LaFe₇O₁₂ (space group No. 204)
functional: PBEsol
unit-cell volume (40 atoms): 366.8 Å³

CdGaSbTe (space group No. 31)
functional: r2SCAN+rVV10
unit-cell volume (Z = 2): 250.4 Å³

Ti₆ZnC (space group No. 148)
functional: r²SCAN
unit-cell volume (hexagonal axes): 372.7 Å³
number of formula units Z: 3

Mg₃AgZn₈ (space group No. 160)
functional: r²SCAN
unit-cell volume (hexagonal axes): 565.9 Å³
number of formula units Z: 3

MnPd₂Pb (space group No. 225)
functional: HSE06
unit-cell volume (Z = 4): 279.5 Å³
volume per atom: 17.47 Å³

epsilon-gallium monotelluride (space group No. 187)
functional: r2SCAN+rVV10
unit-cell volume: 242.2 Å³
number of atoms in the cell: 8

C15 YIr2 (space group Fd-3m)
functional: PBE0
unit-cell volume: 424.8 Å³
number of atoms in the cell: 24
volume per atom: 17.70 Å³

Y₁₆TaMo₁₅O₄₈ (space group No. 2)
functional: HSE06
unit-cell volume: 967.2 Å³
number of atoms in the cell: 80
volume per atom: 12.09 Å³

Na₂YBiTeSe₃ (space group No. 6)
functional: PBEsol
unit-cell volume: 217.2 Å³
number of formula units Z: 1

Pb₇Bi₄Se₁₃ (space group No. 12)
functional: r2SCAN+D3
unit-cell volume (48 atoms): 1399 Å³

Zn₂Si₂As₃P (space group No. 5)
functional: HSE06
unit-cell volume: 335.5 Å³
number of formula units Z: 2
volume per atom: 20.97 Å³

MgTiAuAg (space group No. 216)
functional: MACE-MPA-0 (machine-learned potential)
unit-cell volume: 279.9 Å³
number of atoms in the cell: 16
volume per atom: 17.49 Å³